Formula	Symmetry	Method	Remark	Net magnetic moment per formula unit [μB]
ZnNi₇Al₁₆O₃₂	Cm	r2SCAN+U	-	2.00
FeCoNi₄	Pmm2	r2SCAN meta-GGA	another spin order may be lower	7.57
Mg₄Hg₂Si	P4/mmm	r2SCAN meta-GGA	-	0.00
Gd₃ReO₇	Cmcm	r2SCAN meta-GGA	the magnetic order is undecided	0.00
Pa₂Si	P6₂22	r2SCAN meta-GGA	-	0.00
Tl₄MnFe₃O₈	C2/m	PBE+U	another spin order may be lower	1.01
Sc₂Ni₂GeTe	I4̄2d	r2SCAN meta-GGA	-	0.00
Bi2SeS	P3m1	r2SCAN+rVV10	-	0.00
KPrPdO₃	C2/m	r2SCAN meta-GGA	4f moments left out	0.00
RuCo₂NiRhAl₅	Amm2	DFT (PBEsol)	-	0.16
HfTa₂N	P4/nmm	r2SCAN meta-GGA	-	0.00
Fe₃Ni	Cmmm	DFT (PBEsol)	-	7.93
GdOsGa3	Pm-3m	PBE+U	-	2.33
La₂Mg₄FeRh	Amm2	r2SCAN meta-GGA	-	0.00
K6Cu2O5	C2/m	r2SCAN meta-GGA	the magnetic order is undecided	0.00
LaNiF₇	P2₁	r2SCAN meta-GGA	-	0.00
Li₃AgCr₂O₈	P4̄	r2SCAN meta-GGA	-	0.00
Rb₄IrO₄	C2/m	HSE06 hybrid DFT	other calculations of this phase find no net moment	3.00
MgZrTe₃	P6₃/mmc	r2SCAN+rVV10	-	0.00
YFe₂GeSi	I4mm	r2SCAN meta-GGA	doubtful: it relaxed to a cell whose proportions differ from the given one's by over 8%	5.10
Ba₂Sn₆Te₉	P3̄1m	r2SCAN meta-GGA	-	0.00
Cu6Te2Se	P-3m1	r2SCAN meta-GGA	-	0.00
RbNbO(AsO₄)Cl	P4/nmm	r2SCAN+rVV10	-	0.00
Y₃Cr₅GeO₁₄	P3	r2SCAN meta-GGA	another spin order may be lower	15.00